Simulation summary

Formula; Symmetry; Method; Result
hexagonal Ni4SeTe3; No. 187; MACE-MPA-0 (machine-learned potential); "cell volume V 143.9 Å³; number of formula units Z 1"
WSn2; P6222; PET-OMAD-S (machine-learned potential); "cell volume V 172.0 Å³; number of formula units Z 3; volume per atom 19.11 Å³"
rhombohedral GaInO4Zn; No. 160; DFT (PBEsol); "cell volume V (hexagonal axes) 244.6 Å³; number of formula units Z 3; volume per atom 11.65 Å³"
monoclinic AlTa; No. 11; SCAN+rVV10; cell volume V (4 atoms) 65.03 Å³